[r²SCAN] hexagonal Zr4GeC3 in P63/mmc: DOS(E_F) = 0.24 per eV per atom
[r²SCAN] orthorhombic Sc3Co in Cmcm: DOS(E_F) = 0.75 per eV per atom
[r²SCAN] CrFeCoNi in Pm: DOS(E_F) = 0.72 per eV per atom
[r²SCAN] rhombohedral LaNi3Al9 in R32: DOS(E_F) = 0.21 per eV per atom
[r²SCAN] monoclinic Sc2Co2Si in C2/c: DOS(E_F) = 0.46 per eV per atom
[r²SCAN] CaAu2Ga in P63/mmc: DOS(E_F) = 0.36 per eV per atom
[r²SCAN] orthorhombic Sc7Co2S2 in Imm2: DOS(E_F) = 0.58 per eV per atom
[r²SCAN] Zr3Pt4 in R-3: DOS(E_F) = 0.49 per eV per atom
[r²SCAN] cubic La6Mg23Ge in Fm-3m: DOS(E_F) = 0.65 per eV per atom
[r²SCAN] tetragonal TiRhPtZn in I-4m2: DOS(E_F) = 0.32 per eV per atom
[r²SCAN] cubic LuNi4Au in F-43m: DOS(E_F) = 0.86 per eV per atom
[r2SCAN+rVV10] NbSe2 in R-3m: DOS(E_F) = 0.64 per eV per atom
[r²SCAN] orthorhombic CaRu2Ge2 in Fddd: DOS(E_F) = 0.20 per eV per atom
[r2SCAN+rVV10] orthorhombic Cs2LiCrS4 in Fddd: DOS(E_F) = 0.49 per eV per atom
[r2SCAN+rVV10] monoclinic C12H2AgCl2N4 in P2/c: DOS(E_F) = 0.092 per eV per atom
[r2SCAN+rVV10] tetragonal ThGeTe in I4/mmm: DOS(E_F) = 0.20 per eV per atom
[r²SCAN] rhombohedral LaAmO4 in R-3m: DOS(E_F) = 0.35 per eV per atom
[r²SCAN] orthorhombic trimanganese carbide in Cmcm: DOS(E_F) = 0.60 per eV per atom
[r²SCAN] tetragonal RhAl5 in I4/mcm: DOS(E_F) = 0.29 per eV per atom
[r2SCAN+rVV10] tetragonal Ca8Sb5S in I-4: DOS(E_F) = 0.46 per eV per atom
[r2SCAN+rVV10] monoclinic Tl2UPuS4 in P2/m: DOS(E_F) = 0.32 per eV per atom
[r²SCAN] tetragonal Nb5W3 in P4/mmm: DOS(E_F) = 0.85 per eV per atom
[r²SCAN] tetragonal ScNi2Cu4 in I4/mmm: DOS(E_F) = 0.49 per eV per atom
[r²SCAN] FeNi6Sb in P4/mmm: DOS(E_F) = 0.75 per eV per atom
[r2SCAN+rVV10] CsCl-type yttrium antimonide: DOS(E_F) = 0.52 per eV per atom
[r2SCAN+rVV10] monoclinic Ca3Ga2Bi4 in C2/c: DOS(E_F) = 0.030 per eV per atom
[r²SCAN] DyNiGe2 in Immm: DOS(E_F) = 0.36 per eV per atom
[r²SCAN] tetragonal HfCo4Sn6 in I-42m: DOS(E_F) = 0.47 per eV per atom
[r²SCAN] tetragonal MgZnGa6 in P4/mmm: DOS(E_F) = 0.31 per eV per atom
[r²SCAN] Y3Mn2Ru4 in P-1: DOS(E_F) = 0.69 per eV per atom
[r²SCAN] orthorhombic PdPt4 in Immm: DOS(E_F) = 1.60 per eV per atom
[r²SCAN] tetragonal SrFeGaP in P4/nmm: DOS(E_F) = 0.45 per eV per atom